Computed values

Mn₂CrTiO₆ [P1] was studied in r2SCAN+U, where its largest atomic moment equals 4.05 μB, its magnetisation equals 0.22 T and its lead of parallel spins over the best other order equals -32.4 meV per magnetic atom.

Within r²SCAN, CeNi₂B₂ [I4/mmm] is found to have a density of 7.35 g/cm³, an energy above competing phases of 111 meV/atom, a cohesive energy of 5.53 eV/atom and a states at Fermi level of 0.82 per eV per atom.

IrCuAl [P3m1] was studied in GGA-PBEsol, where its resistivity at 300 K equals 17.6 μΩ cm.

Within rev-vdW-DF2, Sr2InN [Cmcm] is found to have a density of 4.91 g/cm³, an energy above competing phases of -10 meV/atom and a states at Fermi level of 0.42 per eV per atom.

Within G₀W₀@r2SCAN, before the exciton, CsScMo2O8 [P-3m1] is found to have a calculated band gap by G0W0, before the exciton of 6.40 eV.

Within r²SCAN, Pd substituting for Cu (next to 4 Cu and 8 Ni) in Ni4MnCu3 [I4/mmm] (16.7% Pd) is found to have a net spin moment of the cell of 12.06 μB and a largest spin moment on one atom of 3.763 μB.

A nanosheet of CuSnO₂ [P4mm] (2-layer) was studied in PBE+D3(BJ), where its cleavage energy equals 0.39 J/m2.

Within r2SCAN+D4, TeICl [P21/m] is found to have a formation energy of -0.31 eV/atom.

A nanosheet of NiPS₄ [C2/m] (2-layer) was studied in LDA (remark: doubtful), where its work function equals 5.31 eV.

ordered CuSe₀.₅S₁.₅ [R-3] was studied in HSE, where its calculated band gap equals 0.00 eV.

Ba2TiSiO6 [P21/m] was studied in r2SCAN+U, where its density equals 4.36 g/cm³ and its energy above competing phases equals 78 meV/atom.

Within PET-MAD, anharmonic (SCPH), on a structure that the potential relaxed and DFT didn't, Be4TeO7 [F-43m] (temperature: 300) is found to have a lowest static frequency in the superlattice at 300 K by SCPH in a learned potential of 123 cm⁻¹, a static frequency of the softest mode that doubles the cell at 300 K by SCPH in a learned potential of 123 cm⁻¹, an anharmonicity σ at 300 K by SCPH in a learned potential of 0.21, a vibrational free energy at 300 K by SCPH in a learned potential of 92.0 meV per atom and a temperature from which it is stable by SCPH in a learned potential of 0.0 K.

Within r2SCAN+U, CuMn2F6 [P21/c] is found to have a formation energy of -2.57 eV/atom.

Within GGA-PBEsol, WC-type TaC [P-6m2] (remark: without LO-TO splitting) is found to have a highest zone-center phonon of 522 cm-1.

Ca2BN2Cl [R-3m] (gap: own, wavelength: 589, thickness: 500) was studied in r2SCAN with independent particles and r2SCAN's gap, where its electronic permittivity by independent particles equals 3.59.

MgCu2-type BaPd₂ was studied in GGA-PBEsol, where its density of states within about 0.2 eV of the Fermi level equals 0.257 states/eV per atom, its shear modulus (Hill average) equals 31.79 GPa, its Young's modulus (Hill average) equals 85.35 GPa, its elastic constant C11 equals 119.2 GPa, its elastic constant C12 equals 75.81 GPa and its elastic constant C44 equals 41.09 GPa.

Within Boltzmann equation in r2SCAN, half-Heusler ZrNiSn [F-43m] (temperature: 300) is found to have a mean lattice thermal conductivity in r2SCAN at 300 K of 17.9 W/(m K). In experiments on ZrNiSn (F-43m), the thermal conductivity is 11.14 W/(m K) (half-Heusler, 298 K).

Within GGA-PBEsol, Cs3RbI4 [Pm-3m] is found to have a density of 3.790 g/cm³, a mean distance to the nearest neighbour of 3.787 Å, a lattice constant a of 7.574 Å, a mean distance from Rb to its 6 nearest neighbours of 3.787 Å and a mean distance from Cs to its 6 nearest neighbours of 3.787 Å.

TaNbC2 [P4/nmm] (2 + 2 superlattice) was studied in LDA, where its density of states within about 0.4 eV of the Fermi level equals 0.344 states/eV per atom.

Within GGA-PBEsol, ordered Ga₀.₅Al₀.₅As [P3m1] (ε_[0001] = +2.4%, uniaxial) (remark: without LO-TO splitting) is found to have a highest zone-center phonon of 349 cm-1.

Within GGA-PBEsol, B₂NP [P3m1] (pressure: 4.5 GPa) (remark: without LO-TO splitting) is found to have a highest zone-center phonon of 980 cm-1.

Within PBEsol+DMFT at 600 K, paramagnetic, hexagonal NiSe [P63/mmc] (double counting: following, kelvin: 600) is found to have a paramagnet's gap by DMFT of 0.0 eV, a mass enhancement by DMFT of 1.5, an electronic heat capacity coefficient γ by DMFT, per formula unit of 4.7 mJ/(mol K²), a paramagnet's largest lasting local moment along one axis by DMFT of 0.2 μB and a largest instantaneous local moment along one axis by DMFT of 1.06 μB.

MoNb₂N₃ [P-6m2] was studied in GGA-PBEsol, where its resistivity at 300 K equals 43.4 μΩ cm.

Within GGA-PBEsol, antifluorite Rb₂Se (-1.2% isotropic strain within the (001) plane) is found to have a bulk modulus of 17 GPa.

KSr3TaO6 [R-3c] was studied in r²SCAN, where its density equals 5.71 g/cm³, its energy above competing phases equals 22 meV/atom and its cohesive energy equals 5.81 eV/atom.

Within r2SCAN+rVV10, Na₂SiTe₃ [P-1] is found to have a volume of 30.8 Å³/atom.

CsPt₂AuTe₄ [Cmmm] was studied in GGA-PBE, where its formation energy equals -0.39 eV/atom.

Within r2SCAN+rVV10, SrAu₂(SO₄)₄ [C2/c] is found to have a formation energy of -1.39 eV/atom.

TiO₂ [Fm-3m] (with the lattice vectors of ZrO₂) was studied in GW (G₀W₀@PBE), where its calculated band gap equals 1.81 eV. Experimentally, unstrained TiO2 (phase not stated) has a band gap of 3.05 eV (above 800 K).

4H-SiC:B ([B] = 10^17 cm⁻³, growth temperature 1425 °C, anion share 0.8) was studied in r2SCAN (remark: in holes, at the solubility limit), where its log10 of the doping limit per cm³ equals 17.74.

cubic Li₂S was studied in rev-vdW-DF2, where its lowest optical phonon at the zone centre (negative if imaginary) equals 331.0 cm⁻¹.

zinc blende AlAs (ε_[111] = +0.5%, uniaxial) was studied in GLLB-SC, where its calculated band gap equals 2.49 eV. In the lab, unstrained AlAs (cubic, F-43m) shows a band gap of 2.16 eV (indirect).